Task: estimate the DFT-r2SCAN result for Mg8RuGa2 [C2/m] (remark: metallic, and in good metals electrons carry most of the heat).
Answer: B/G 1.80, longitudinal elastic wave velocity (v_l) 5.14 km s⁻¹, v_t 2.90 km s⁻¹, Debye sound velocity v_D 3.23 km s⁻¹, Debye temperature T_D 358 K and amorphous limit of the lattice thermal conductivity 0.84 W m-1 K-1

Q: What does DFT-r2SCAN give for yavapaiite-type BaSnP₂O₈?
A: The B/G is 1.65, the longitudinal elastic wave velocity (v_l) is 5.34 km s⁻¹, the v_t is 3.09 km s⁻¹, the Debye sound velocity v_D is 3.43 km s⁻¹, the Debye temperature T_D is 422 K and the amorphous limit of the lattice thermal conductivity is 1.1 W m-1 K-1.

Task: estimate the DFT-r2SCAN result for In₂ZnSr₂ [C2/m, no. 12] (remark: metallic, and in good metals electrons carry most of the heat).
Answer: B/G 1.75, longitudinal elastic wave velocity (v_l) 3.48 km s⁻¹, v_t 1.98 km s⁻¹, Debye sound velocity v_D 2.20 km s⁻¹, Debye temperature T_D 210 K and amorphous limit of the lattice thermal conductivity 0.43 W m-1 K-1

Q: What does DFT-r2SCAN give for InAu₄CuMg₂ [R3̄m, no. 166] (remark: metallic, and in good metals electrons carry most of the heat)?
A: The B/G is 5.76, the longitudinal elastic wave velocity (v_l) is 3.28 km s⁻¹, the v_t is 1.23 km s⁻¹, the Debye sound velocity v_D is 1.40 km s⁻¹, the Debye temperature T_D is 161 K and the amorphous limit of the lattice thermal conductivity is 0.48 W m-1 K-1.